LaMgIr (P-62m) by r²SCAN → ΔE_hull 11 meV per atom, cohesive energy 4.90 eV atom⁻¹, DOS at E_F 0.53 per eV per atom, bare electronic specific heat coefficient γ 3.78 mJ/(mol K²), ρ 8.76 g/cc, formation energy with SOC -0.620 eV atom⁻¹
SrAuBi (P63/mmc) by r2SCAN+rVV10 → ΔE_hull 0.0 meV per atom, cohesive energy 3.60 eV atom⁻¹, DOS at E_F 0.04 per eV per atom, bare electronic specific heat coefficient γ 0.24 mJ/(mol K²), ρ 9.33 g/cc, formation energy with SOC -0.809 eV atom⁻¹
Ca7Pt2Ag2 (Imm2) by r²SCAN → ΔE_hull 45 meV per atom, cohesive energy 3.42 eV atom⁻¹, DOS at E_F 0.49 per eV per atom, bare electronic specific heat coefficient γ 12.8 mJ/(mol K²), ρ 4.78 g/cc, formation energy with SOC -0.517 eV atom⁻¹
Sr3Cu4Si4 (Immm) by r²SCAN → ΔE_hull 42 meV per atom, cohesive energy 3.98 eV atom⁻¹, DOS at E_F 0.43 per eV per atom, bare electronic specific heat coefficient γ 11.0 mJ/(mol K²), ρ 4.77 g/cc
Nb3Mo2Ru (Cmmm) by r²SCAN → ΔE_hull 3 meV per atom, cohesive energy 6.38 eV atom⁻¹, DOS at E_F 0.57 per eV per atom, bare electronic specific heat coefficient γ 8.10 mJ/(mol K²), ρ 9.66 g/cc
Cu2P3O10 (P21/m) by r²SCAN → ΔE_hull 52 meV per atom, cohesive energy 4.89 eV atom⁻¹, DOS at E_F 0.14 per eV per atom, bare electronic specific heat coefficient γ 5.0 mJ/(mol K²), ρ 3.76 g/cc
Ni6Cu5Zn (Immm) by r²SCAN → ΔE_hull 66 meV per atom, cohesive energy 4.05 eV atom⁻¹, DOS at E_F 0.78 per eV per atom, bare electronic specific heat coefficient γ 22.2 mJ/(mol K²), ρ 9.25 g/cc
Ca2CuIn (P4/mmm) by r²SCAN → ΔE_hull 102 meV per atom, cohesive energy 2.89 eV atom⁻¹, DOS at E_F 0.63 per eV per atom, bare electronic specific heat coefficient γ 5.92 mJ/(mol K²), ρ 4.28 g/cc
Y4RuIr2 (R-3m) by r²SCAN → ΔE_hull 19 meV per atom, cohesive energy 5.98 eV atom⁻¹, DOS at E_F 0.46 per eV per atom, bare electronic specific heat coefficient γ 7.56 mJ/(mol K²), ρ 8.95 g/cc, formation energy with SOC -0.679 eV atom⁻¹
CeGdSi2I2 (P3m1) by r2SCAN+rVV10 → ΔE_hull 3 meV per atom, cohesive energy 4.70 eV atom⁻¹, DOS at E_F 0.38 per eV per atom, bare electronic specific heat coefficient γ 5.46 mJ/(mol K²), ρ 5.88 g/cc, formation energy with SOC -1.165 eV atom⁻¹
Th2Co2Au (Cmmm) by r²SCAN → ΔE_hull 16 meV per atom, cohesive energy 5.29 eV atom⁻¹, DOS at E_F 0.88 per eV per atom, bare electronic specific heat coefficient γ 10.40 mJ/(mol K²), ρ 12.85 g/cc, formation energy with SOC -0.361 eV atom⁻¹
La2MgNi3Ga4 (P-4m2) by r²SCAN → ΔE_hull 74 meV per atom, cohesive energy 4.00 eV atom⁻¹, DOS at E_F 0.68 per eV per atom, bare electronic specific heat coefficient γ 16.1 mJ/(mol K²), ρ 6.77 g/cc
Ba2SrLaSe4 (P2/m) by r2SCAN+rVV10 → ΔE_hull 26 meV per atom, cohesive energy 5.02 eV atom⁻¹, DOS at E_F 0.27 per eV per atom, bare electronic specific heat coefficient γ 5.12 mJ/(mol K²), ρ 5.28 g/cc
Sc3Pt2Zn9 (Immm) by r²SCAN → ΔE_hull 58 meV per atom, cohesive energy 3.13 eV atom⁻¹, DOS at E_F 0.43 per eV per atom, bare electronic specific heat coefficient γ 14.1 mJ/(mol K²), ρ 8.24 g/cc, formation energy with SOC -0.507 eV atom⁻¹
YPdAuIn (F-43m) by r²SCAN → ΔE_hull 41 meV per atom, cohesive energy 4.32 eV atom⁻¹, DOS at E_F 0.47 per eV per atom, bare electronic specific heat coefficient γ 4.48 mJ/(mol K²), ρ 10.47 g/cc, formation energy with SOC -0.812 eV atom⁻¹
TiIr6Ga5 (Immm) by r²SCAN → ΔE_hull 34 meV per atom, cohesive energy 5.71 eV atom⁻¹, DOS at E_F 0.27 per eV per atom, bare electronic specific heat coefficient γ 7.8 mJ/(mol K²), ρ 15.29 g/cc, formation energy with SOC -0.545 eV atom⁻¹
Mg3PtGa (P21/c) by r²SCAN → ΔE_hull 75 meV per atom, cohesive energy 3.23 eV atom⁻¹, DOS at E_F 0.32 per eV per atom, bare electronic specific heat coefficient γ 3.70 mJ/(mol K²), ρ 5.96 g/cc, formation energy with SOC -0.486 eV atom⁻¹
Na4Pa3O10 (I4/mmm) by r²SCAN → ΔE_hull 165 meV per atom, cohesive energy 5.97 eV atom⁻¹, DOS at E_F 0.45 per eV per atom, bare electronic specific heat coefficient γ 17.9 mJ/(mol K²), ρ 5.67 g/cc, formation energy with SOC -2.960 eV atom⁻¹
CuAl2 (I4/mmm) by r²SCAN → ΔE_hull 123 meV per atom, cohesive energy 3.78 eV atom⁻¹, DOS at E_F 0.34 per eV per atom, bare electronic specific heat coefficient γ 2.40 mJ/(mol K²), ρ 4.58 g/cc [measured: CuAl2 (θ, I4/mcm): density 4.36 g/cm³]
elemental phosphorus (P) (Pmna) by r2SCAN+rVV10 → ΔE_hull 29 meV per atom, cohesive energy 3.52 eV atom⁻¹, DOS at E_F 0.009 per eV per atom, bare electronic specific heat coefficient γ 0.02 mJ/(mol K²), ρ 2.46 g/cc [measured: P (phase not stated): cohesive energy 316 kJ/mol, or 3.28 eV per atom (atomisation enthalpy); P (yellow, I-43m): density 1.83 g/cm³ (288 to 293 K)]
CsRbPo5 (Cm) by r2SCAN+rVV10 → ΔE_hull 2 meV per atom, cohesive energy 2.56 eV atom⁻¹, DOS at E_F 0.05 per eV per atom, bare electronic specific heat coefficient γ 0.91 mJ/(mol K²), ρ 6.91 g/cc, formation energy with SOC -0.528 eV atom⁻¹
BaSrMg2 (P4/mmm) by r²SCAN → ΔE_hull 49 meV per atom, cohesive energy 1.85 eV atom⁻¹, DOS at E_F 0.88 per eV per atom, bare electronic specific heat coefficient γ 8.32 mJ/(mol K²), ρ 2.88 g/cc
PdCu3Zn4 (P4/mmm) by r²SCAN → ΔE_hull 15 meV per atom, cohesive energy 2.93 eV atom⁻¹, DOS at E_F 0.27 per eV per atom, bare electronic specific heat coefficient γ 5.12 mJ/(mol K²), ρ 9.00 g/cc
Ti4AlCO2 (P63/mmc) by r²SCAN → ΔE_hull 59 meV per atom, cohesive energy 6.21 eV atom⁻¹, DOS at E_F 0.54 per eV per atom, bare electronic specific heat coefficient γ 10.24 mJ/(mol K²), ρ 4.75 g/cc
Ti3Pd2In3 (Immm) by r²SCAN → ΔE_hull 24 meV per atom, cohesive energy 4.11 eV atom⁻¹, DOS at E_F 0.46 per eV per atom, bare electronic specific heat coefficient γ 8.64 mJ/(mol K²), ρ 8.12 g/cc
YNiRhGe2 (P4/nmm) by r²SCAN → ΔE_hull 0.0 meV per atom, cohesive energy 5.26 eV atom⁻¹, DOS at E_F 0.33 per eV per atom, bare electronic specific heat coefficient γ 3.95 mJ/(mol K²), ρ 7.99 g/cc
YCu5 (F-43m) by r²SCAN → ΔE_hull 26 meV per atom, cohesive energy 4.10 eV atom⁻¹, DOS at E_F 0.57 per eV per atom, bare electronic specific heat coefficient γ 8.04 mJ/(mol K²), ρ 7.95 g/cc
Zr5TiPd4 (P4/mmm) by r²SCAN → ΔE_hull 85 meV per atom, cohesive energy 5.43 eV atom⁻¹, DOS at E_F 0.86 per eV per atom, bare electronic specific heat coefficient γ 20.2 mJ/(mol K²), ρ 8.18 g/cc
Ag7InF12 (R-3) by r²SCAN → ΔE_hull 79 meV per atom, cohesive energy 3.13 eV atom⁻¹, DOS at E_F 0.39 per eV per atom, bare electronic specific heat coefficient γ 18.4 mJ/(mol K²), ρ 6.04 g/cc
La2Pt2Bi (P4/mbm) by r2SCAN+rVV10 → ΔE_hull 34 meV per atom, cohesive energy 5.83 eV atom⁻¹, DOS at E_F 0.51 per eV per atom, bare electronic specific heat coefficient γ 6.05 mJ/(mol K²), ρ 11.6 g/cc, formation energy with SOC -1.131 eV atom⁻¹
Sr2Pt3 (Cmce) by r²SCAN → ΔE_hull 0.0 meV per atom, cohesive energy 5.07 eV atom⁻¹, DOS at E_F 0.26 per eV per atom, bare electronic specific heat coefficient γ 3.10 mJ/(mol K²), ρ 10.89 g/cc, formation energy with SOC -0.905 eV atom⁻¹
Mn5PdPt4 (Pmmm) by r²SCAN → ΔE_hull 1 meV per atom, cohesive energy 5.02 eV atom⁻¹, DOS at E_F 0.09 per eV per atom, bare electronic specific heat coefficient γ 2.1 mJ/(mol K²), ρ 13.13 g/cc, formation energy with SOC -0.703 eV atom⁻¹